DFT results

## In2SiSTe2 (#156)
PBEsol results
remark: doubtful: it relaxed to a cell whose proportions differ from the given one's by over 8%
unit cell volume: 149.0 Å³
number of formula units Z: 1
volume per atom: 24.83 Å³

## CaLa3Rh4Sn8 (#8)
r2SCAN results
volume of the conventional unit cell (Z = 2): 751.3 Å³

## Li2SbNbO6 (#146)
PBE results
cell volume V (hexagonal axes, Z = 3): 322.3 Å³
volume per atom: 10.74 Å³

## ZrSe2 (#166)
vdW-DF3-opt2 results
volume of the unit cell (hexagonal axes): 232.9 Å³
number of formula units Z: 3
volume per atom: 25.88 Å³